{"formula": "PtCd4", "sg": "Im-3m", "xc": "r²SCAN", "unit cell volume [Å³]": 241.5, "number of atoms in the cell": 10}